First-principles data

- Mg3ZnO4 in Cm, Ho on Zn's site, in the growth that favours it most: r2SCAN with HSE06 band edges (remark: further charges may be stable) defect formation energy with E_F halfway between the VBM and CBM 0.25 eV
- Mg2GeO4 in Imma, orthorhombic, N at the O position (N_O), 8i site, fractional coordinates 0.22, 0.25, 0.0, growth regime where this defect forms most readily: r2SCAN with HSE06 band edges (remark: further charges may be stable) defect formation energy with E_F halfway between the VBM and CBM 3.09 eV
- LiAlTe2 in I-42d, Te vacancy, in the growth that favours it most: r2SCAN+rVV10 with HSE06 band edges defect formation energy with E_F halfway between the VBM and CBM 1.97 eV
- ZnSiAsP in Cc, monoclinic, Li at the Zn position (Li_Zn), at the defect's most favorable μ limit: r2SCAN with HSE06 band edges defect formation energy with E_F halfway between the VBM and CBM 0.33 eV
- Rb2CdSe2O6 in R-3m, rhombohedral, Cd self-interstitial (Cd_i), at the defect's most favorable μ limit: r2SCAN with HSE06 band edges (remark: further charges may be stable) defect formation energy with E_F halfway between the VBM and CBM 3.61 eV
- Cs3Bi2Br9 in P-3m1, Se on Br's site, site 3e at 0.5 0 0, in the growth that favours it most: r2SCAN+rVV10 with HSE06 band edges defect formation energy with E_F halfway between the VBM and CBM 1.04 eV
- GaS in P-6m2, hexagonal, As at the S position (As_S), 2i site, fractional coordinates 2/3, 1/3, 0.15, growth regime where this defect forms most readily: r2SCAN+rVV10 with HSE06 band edges defect formation energy with E_F halfway between the VBM and CBM 0.72 eV
- ordered GaSb0.25As0.75 in P-43m, cubic, O at the As position (O_As), at the defect's most favorable μ limit: r2SCAN+rVV10 with HSE06 band edges defect formation energy with E_F halfway between the VBM and CBM 2.13 eV
- HgCu2SiTe2Se2 in C2, monoclinic, N at the Se position (N_Se), at the defect's most favorable μ limit: r2SCAN+rVV10 with HSE06 band edges defect formation energy with E_F halfway between the VBM and CBM 2.91 eV
- baghdadite (ZrCa3Si2O9), La at the Ca position (La_Ca), Wyckoff site 4e at 0.12, 0.17, 0.09, growth conditions giving the lowest defect formation energy: r2SCAN with HSE06 band edges defect formation energy with E_F halfway between the VBM and CBM -0.79 eV
- BaMg2Sb2 in P-3m1, Ni on Mg's site, in the growth that favours it most: r2SCAN+rVV10 with HSE06 band edges defect formation energy with E_F halfway between the VBM and CBM 1.44 eV
- HfRbF5 in Cmce, orthorhombic, Sr at the Rb position (Sr_Rb), at the defect's most favorable μ limit: r2SCAN with HSE06 band edges (remark: further charges may be stable) defect formation energy with E_F halfway between the VBM and CBM -1.43 eV
- cubic Y2O3 in Ia-3, Cl on O's site, in the growth that favours it most: r2SCAN with HSE06 band edges (remark: further charges may be stable) defect formation energy with E_F halfway between the VBM and CBM 0.01 eV
- ZnAgPO4 in P21, monoclinic, O self-interstitial (O_i), in equilibrium with the competing phases the host would decompose into: r2SCAN with HSE06 band edges defect formation energy with E_F halfway between the VBM and CBM 2.49 eV
- Zn2SrAs2 in P-3m1, trigonal, Li at the Zn position (Li_Zn), at the defect's most favorable μ limit: r2SCAN with HSE06 band edges defect formation energy with E_F halfway between the VBM and CBM -0.47 eV
- CsSeCN in Pnma, orthorhombic, missing C atom (V_C), in equilibrium with the competing phases the host would decompose into: r2SCAN+rVV10 with HSE06 band edges defect formation energy with E_F halfway between the VBM and CBM 1.83 eV